r2SCAN gives orthorhombic Sc2RhPtAl4 (space group Amm2) a permittivity at 633 nm (ε1) of -2.9 and a permittivity at 633 nm (ε2) of 17.
r2SCAN predicts that orthorhombic MgCuO2 (space group Cmme) has a lowest optical phonon at the zone centre (negative if imaginary) of 143.7 cm⁻¹.
r2SCAN gives LaFeAl11 (space group C2/m) a states at the Fermi level of 0.40 per eV per atom.
HSE06 gives orthorhombic CsCoScTe3 (space group Cmcm) a theoretical band gap of 1.6 eV.
r2SCAN gives tetragonal ZrTa2Tc3 (space group P4/mmm) a reflectance (450 nm) of 58 %, a reflectance (550 nm) of 59 %, a reflectance (633 nm) of 54 % and a reflectance (650 nm) of 53 %.
HSE06 predicts that hexagonal V4WS8 (space group P63/mmc) has a theoretical band gap of 0.3 eV.
r2SCAN predicts that orthorhombic Hf2TaO2N3 (space group Cmcm) has a density of 9.43 g/cm³, an energy above competing phases of 11 meV/atom and a cohesive energy of 7.50 eV/atom.
r²SCAN+rVV10 gives Y6SbAs3Se2 (space group C2/m) a nearest neighbours (Y–As) of 2.84 Å, a nearest neighbours (Y–Se) of 2.94 Å and a nearest neighbours (Y–Sb) of 3.00 Å.